First-principles data

| compound | space group | theory | result |
|---|---|---|---|
| CaThF6 | P321 | r2SCAN+U | volumetric mass density 6.16 g cm⁻³ |
| IrRuO$_5$ | P2$_1$/c, #14 | r2SCAN+rVV10 | volumetric mass density 7.92 g cm⁻³; cohesive energy 5.01 eV per atom |
| SnBa$_2$O$_3$ | P$\bar{3}$m1, #164 | r2SCAN meta-GGA | volumetric mass density 5.76 g cm⁻³; cohesive energy 5.02 eV per atom |
| PdY$_2$BaO$_5$ | P4/mbm, #127 | r2SCAN meta-GGA | volumetric mass density 6.68 g cm⁻³; ΔE vs. competing phases 5 meV atom⁻¹; cohesive energy 6.13 eV per atom |